| crystal | symmetry | functional | main component Vzz of the EFG tensor at Ga [×10²¹ V/m²] | quadrupole asymmetry parameter for gallium | magnitude of e²qQ/h at the Ga site [MHz] | highest NQR transition frequency for Ga [MHz] | main component Vzz of the EFG tensor at Al [×10²¹ V/m²] | quadrupole asymmetry parameter for aluminum |
|---|---|---|---|---|---|---|---|---|
| AlCl4Ga | Pnna | r²SCAN+rVV10 | 0.57 | 0.38 | 2.37 | 1.21 | -0.59 | 0.35 |